compound	space group	functional	magnetic moment per formula unit [μB]
BaSrCa	Fmm2	r2SCAN meta-GGA	0.00
BaMn<sub>2</sub>O<sub>5</sub>	R-3m	r2SCAN+U	3.00
SrHf5N7	Cmcm	r2SCAN meta-GGA	0.00
CsCl-type CoFe	-	DFT-LDA	4.33